DFT results

YScH2ClI3 [P3m1, trigonal]
functional: HSE06+D3
lattice parameter a: 3.822 Å
cell parameter along the c axis: 30.15 Å
theoretical density: 4.807 g/cm³
mean nearest-neighbour distance: 2.577 Å